Simulation summary

Task: estimate the r2SCAN with spin–orbit coupling result for hole carriers in triclinic Na2Mg(SeO4)2·2H2O (P-1, triclinic) (remark: The holes are so heavy that they may hop rather than move in bands, which the calculation assumes).
Answer: Seebeck coefficient at 300 K (doping 1e+18 per cm³) 738 μV/K, Seebeck coefficient at 300 K (doping 1e+19 per cm³) 540 μV/K, Seebeck coefficient at 300 K (doping 1e+20 per cm³) 344 μV/K and Seebeck coefficient at 300 K (doping 1e+21 per cm³) 164 μV/K

Task: estimate the r2SCAN meta-GGA result for cubic NSc3Si (Pm-3m, cubic).
Answer: colour CIELAB (L*) 63, colour CIELAB (a*) 10, colour CIELAB (b*) -4 and colour CIELAB (C*) 11

Q: What does r2SCAN meta-GGA give for orthorhombic yttrium nickel selenide (Y7Ni2Se2) (Imm2, orthorhombic)?
A: The electrons outside the atoms per formula unit is 0.20.

Task: estimate the r2SCAN+rVV10 result for orthorhombic AgAlAsFO4 (Pnna, orthorhombic).
Answer: volume 12.5 Å³/atom

Task: estimate the r2SCAN+rVV10 result for monoclinic sodium praseodymium holmium selenide (Na3PrHo2Se6) (C2/m, monoclinic).
Answer: hole mass (along a) 0.70 m_e, hole mass (along b) 0.70 m_e and hole mass (normal to the ab plane) 1.8 m_e

Task: estimate the r2SCAN meta-GGA result for tetragonal AmK2O12P4 (I-4, tetragonal).
Answer: magnetisation 0.29 T

Task: estimate the vdW-DF2 result for rhombohedral CaF6Ge (R-3m, rhombohedral).
Answer: lowest optical phonon at the zone centre (negative if imaginary) -51.38 cm⁻¹

Q: What does r2SCAN meta-GGA give for monoclinic intermetallic Sc2GaSn (P21/m, monoclinic)?
A: The colour CIELAB (L*) is 73, the colour CIELAB (a*) is 0.00, the colour CIELAB (b*) is 3 and the colour CIELAB (C*) is 3.

Q: What does r2SCAN meta-GGA give for triclinic iron aluminum silicide (Fe3Al2Si3) (P-1, triclinic)?
A: The elastic constant (C45) is -9.8 GPa, the elastic constant (C46) is 13.0 GPa and the elastic constant (C56) is 0.0 GPa.

Q: What does r2SCAN meta-GGA give for AuGeAs (C2)?
A: The largest shear thickness coupling k2 is 0.6 %, the largest clamped film e31f is 0.34 C/m² and the largest harvesting figure is 0.41 GPa.

Q: What does r2SCAN+rVV10 give for triclinic C10H14MgN4O8 (P-1, triclinic) (under an applied pressure of 2 GPa) (remark: doubtful)?
A: The electron effective mass is 2.26 m_e.

Task: estimate the r2SCAN+rVV10 result for amorphous Sn36Zr26Mg20Ga18 oxide (remark: a learned potential made the glass).
Answer: harmonic heat capacity (500 K) 0.541 J/(g K) and harmonic heat capacity (600 K) 0.560 J/(g K)